Simulation summary

Within r2SCAN, WNi2RhPt (P21/m, monoclinic) is found to have a color coordinate L* of 83, an a* of 0.00, a CIE b* of -1 and a C* (CIELAB color) of 1.

Ta7Ni (I4/mmm, tetragonal) (at 1.5 GPa) was studied in MS-PBEl, where its DOS within ~0.2 eV of E_F equals 0.720 states/eV per atom.

Within r2SCAN, FeNiPt2 (Pmmm, orthorhombic) is found to have a d ln M/d ln V of 0.49 and a bulk modulus B of 223 GPa.

Within r2SCAN, MgIr4B4 (P42/n, tetragonal) is found to have a ρλ product along the least favorable axis of 36.6 ×10⁻¹⁶ Ω m².